Calculated properties

When LaCeNiO4 in I4mm, tetragonal is calculated with DFT-PBE (remark: doubtful), the unit cell volume (Z = 2) is 184.1 Å³.

When YNaSTe in Cmmm, orthorhombic is calculated with DFT-HSE06, the volume of the conventional unit cell (Z = 4) is 421.1 Å³.

When AgCoO2 in R-3m, rhombohedral is calculated with DFT-PBEsol, the cell volume (hexagonal axes) is 128.5 Å³, the number of formula units Z is 3 and the volume per atom is 10.71 Å³.

When LuPu2O4 in Fd-3m, cubic is calculated with r2SCAN+U, the volume of the conventional unit cell is 936.3 Å³ and the number of formula units Z is 8.

When TlTiB2O5F in Cc, monoclinic is calculated with DFT-r2SCAN, the volume of the unit cell (40 atoms) is 533.2 Å³.

When NaSeH in R3m is calculated with r2SCAN+rVV10, the unit-cell volume (hexagonal axes, 9 atoms) is 168.8 Å³.

When KCdCO3H in P-6m2 is calculated with SCAN, the volume of the conventional unit cell (7 atoms) is 92.67 Å³.

When TaTi2C in Cmmm is calculated with AM05, the volume of the conventional unit cell is 112.2 Å³ and the number of atoms in the cell is 8.

We ran PET-OMat-S (machine-learned potential) on InGaN2 in P-4m2 and found that its unit cell volume (4 atoms) is 55.25 Å³.

We ran DFT-r2SCAN on TiRhSi in Pnma, orthorhombic and found that its cell volume is 172.0 Å³, its number of atoms in the cell is 12 and its volume per atom is 14.33 Å³.

We ran DFT-PBE on BaSrHfNbO6 in Pmmm and found that its cell volume V is 140.7 Å³ and its number of atoms in the cell is 10.

We ran r2SCAN-L on ordered Cs1.5K0.5Te in P-4m2, tetragonal and found that its volume of the unit cell (6 atoms) is 334.5 Å³ and its volume per atom is 55.74 Å³.

We ran DFT-r2SCAN on AgCuAl2Te4 in I-4, tetragonal and found that its volume of the conventional unit cell (16 atoms) is 464.1 Å³.

When ordered GaSb0.5P0.5 in P-4m2, tetragonal is calculated with PBEsol+D3, the unit cell volume is 95.77 Å³ and the number of atoms in the cell is 4.

When ScInAl2O6 in P-3m1, trigonal is calculated with DFT-PBEsol, the unit cell volume (10 atoms) is 106.4 Å³.

When Ti3Ni4 in I4/mmm, tetragonal is calculated with GAM, the unit-cell volume (Z = 2) is 185.7 Å³ and the volume per atom is 13.26 Å³.

When Ac2Cu2O5 in Cmcm, orthorhombic is calculated with DFT-r2SCAN, the cell volume V is 488.2 Å³ and the number of atoms in the cell is 36.

When La2Ti2GeO9 in C2/m, monoclinic is calculated with HISS, the cell volume is 707.6 Å³ and the number of atoms in the cell is 56.

We ran PET-OMAD-S (machine-learned potential) on Pt5Te4 in P21/c and found that its unit cell volume is 386.8 Å³ and its number of atoms in the cell is 18.

We ran r2SCAN+SOC on half-Heusler TiIrAs and found that its unit cell volume (Z = 4) is 205.3 Å³ and its volume per atom is 17.11 Å³.

We ran PBE+D3(BJ) on Hg2AsI in P3m1, trigonal and found that its cell volume V (Z = 1) is 119.1 Å³.

When tetragonal SrHfO3 in I4/mcm, tetragonal is calculated with DFT-PBE, the cell volume V (Z = 4) is 280.9 Å³ and the volume per atom is 14.04 Å³.

We ran DFT-r2SCAN on NaLi4Ag3F12 in Im-3 and found that its volume of the unit cell is 432.0 Å³ and its number of atoms in the cell is 40.

We ran AM05 on Ta3VSe10 in Amm2, orthorhombic and found that its cell volume (28 atoms) is 891.8 Å³.